First-principles data

O3SiV in C2/c, monoclinic, at 300 K
functional: r2SCAN+U
κph ∥ a: 18 W m⁻¹ K⁻¹
κL,b: 17 W m⁻¹ K⁻¹
lattice part of the thermal conductivity along c: 24 W m⁻¹ K⁻¹

CaMgCu4O6 (calcium magnesium copper oxide) in Pmm2, orthorhombic
functional: PET-OMat-S (machine-learned potential)
isotropic shear modulus μ (Hill approximation): 39.23 GPa
aggregate Young's modulus Y (VRH): 101.6 GPa
Hill-averaged Poisson ratio: 0.295
polycrystalline P-wave velocity: 5.185 km s⁻¹
isotropic aggregate VS: 2.795 km s⁻¹
θD^el: 412.4 K

octalithium stannate in R-3, rhombohedral
functional: r²SCAN
one-dimensional rms displacement of Li atoms at 0 K: 0.081 angstrom
one-dimensional rms displacement of Sn atoms at 0 K: 0.030 angstrom
one-dimensional rms displacement of O atoms at 0 K: 0.056 angstrom

NbSbTe4 in Cmc21, orthorhombic
functional: r2SCAN+rVV10
bulk resistivity times mean free path along the axis where the product is largest: 187 ×10⁻¹⁶ Ω m²

Rb3Pd2O6 in R-3
functional: r²SCAN
Pd 4d projected DOS at the Fermi level (states/eV per Pd atom): 0.40
O 2p projected DOS at the Fermi level (states/eV per O atom): 0.32

Ba2AuP3 (barium gold phosphide) in Fmmm, orthorhombic
functional: r2SCAN+rVV10
V/N: 26 Å3/atom

o-silicon phosphide, N replacing P (N_P), site 4a at 0 0.11 0.35, in the growth that favours it most
functional: r2SCAN+rVV10 with HSE06 band edges
formation energy (charge 0, Fermi level at VBM): 1.48 eV

intermetallic LaPd4Sn2 in I4/mcm, tetragonal
functional: r²SCAN
shortest Pd–Sn bond length: 2.69 angstrom
shortest La–Pd bond length: 3.18 angstrom

Mg5Ga3 in I4/mcm
functional: r²SCAN
ratio of the second-largest to the largest principal plasma energy: 0.86
fraction of incident solar radiation absorbed by a flat surface: 16 %
daylight transmittance at a film thickness of 10 nm: 19 %
quasi-static Q_LSPR (−ε1/ε2) at 532 nm: 1.73
R at 532 nm: 81 %
ΔR between polarizations at 532 nm: 5 points

(CH3NH3)2NaRuCl6 in C2/m, monoclinic
functional: HSE06
theoretical band-gap energy: 2.1 eV

intermetallic ScMg5Pd6 in P2/m, monoclinic
functional: r²SCAN
bare Drude plasma energy: 5.83 eV
lowest of the three principal unscreened plasma energies: 5.05 eV
quasi-static Q_LSPR (−ε1/ε2) at 633 nm: 0.81
αs (opaque sample): 29 %
daylight transmittance of a 10 nm film: 37 %
width of the energy range where the principal components of Re ε differ in sign: 0.00 eV

eta-diiron carbide
functional: vdW-DF
N(E) within ~0.4 eV of EF: 0.817 states/eV per atom
spin polarization near the Fermi level: -52.99 %
largest local spin magnetic moment μ_spin: 1.591 μB

alpha-quartz silicon dioxide, O vacancy (V_O)
functional: HSE06
remark: further charges may be stable
(2+/0) transition level above the valence band: 2.42 eV
(2+/0) transition level below the conduction band: 5.39 eV

CsO3Sb in R-3, rhombohedral
functional: r2SCAN+rVV10
E_f: -1.8 eV per atom

RbKPtSe2 (rubidium potassium platinum selenide) in Imm2, orthorhombic
functional: r2SCAN + spin-orbit coupling
spin-splitting energy ΔE (VB): 0.00 meV
valence-band linear Rashba/Dresselhaus spin-splitting coefficient: 0.09 eV Å
conduction-band spin splitting Δc: 7 meV

Bi3ClO4 in P4/mmm, tetragonal
functional: r2SCAN shifted to the HSE06 gap
refractive index n (λ → ∞): 2.34
optical dielectric constant: 5.47
index of refraction at 589 nm: 2.44
birefringence in the long-wavelength limit: 0.111
refractive-index anisotropy at 589 nm: 0.120
E_onset (direct absorption, α = 1/μm): 3.16 eV